Calculated properties

- pyrite-type GeN2 [Pa-3], Ge vacancy, in equilibrium with the phases into which the crystal would decompose: r2SCAN with HSE06 band edges defect formation energy ΔHD,q (q = -1, EF = EV) 7.31 eV, defect formation energy ΔHD,q (q = -3, EF = EV) 9.37 eV, defect formation energy ΔHD,q (q = -4, EF = EV) 11.19 eV